Calculated properties

Compound & Space group & Theory & Unit cell volume [Å³] & Number of formula units Z \\
\hline
AlW & P3m1, trigonal & EAM (force field) & 104.6 & 3 \\